{"compound": "Hf2Rh3Zn2", "space_group": "C2/m", "method": "r²SCAN", "density of states at the Fermi level with spin-orbit coupling [per eV per atom]": 0.37, "atomisation energy per atom including spin-orbit effects [eV atom⁻¹]": 5.16}
{"compound": "ZrSnBr6", "space_group": "C2/m, No. 12", "method": "r²SCAN+rVV10", "cell volume per atom [A^3/atom]": 32.7}
{"compound": "Na6MnS4", "space_group": "P63mc", "method": "r²SCAN", "nearest-neighbour Mn–S distance [angstrom]": 2.40, "nearest-neighbour Na–S distance [angstrom]": 2.73}
{"compound": "Rh2O2F3", "space_group": "C2/c, No. 15", "method": "r²SCAN", "mean Bader charge on rhodium atoms [e]": 1.71, "mean Bader charge on oxygen atoms [e]": -0.81, "mean Bader charge on fluorine atoms [e]": -0.60}